First-principles data

Calculations on WRuCoNi intermetallic (Pmmm) with r2SCAN yield a unit cell volume of 49.96 Å³ and a number of formula units Z of 1. Calculations on Ti2Al3Ir3 intermetallic (R-3m) with HSE06 yield a conventional cell volume (hexagonal axes, Z = 6) of 705.1 Å³. Calculations on Hf3Co2Au3 (P-62m) with PBEsol yield a unit cell volume (8 atoms) of 131.8 Å³ and a volume per atom of 16.47 Å³. With GAM, we obtain for lanthanum gold zinc germanide (LaAuZn2Ge) (Fmm2) a unit-cell volume (Z = 4) of 430.5 Å³. With r2SCAN, we obtain for FeAu7 intermetallic (Fm-3m) (remark: not the ground state) a volume of the conventional unit cell of 547.3 Å³ and a number of formula units Z of 4. With LDA, we obtain for cesium silver telluride (CsAgTe) (P-6m2) a volume of the unit cell of 102.5 Å³ and a number of formula units Z of 1. With PBEsol, we obtain for rocksalt BaTe (Fm-3m) a conventional cell volume of 334.5 Å³ and a number of atoms in the cell of 8. With r²SCAN+rVV10, we obtain for C2H5Cl3O (Pca21) a cell volume of 598.8 Å³ and a number of formula units Z of 4.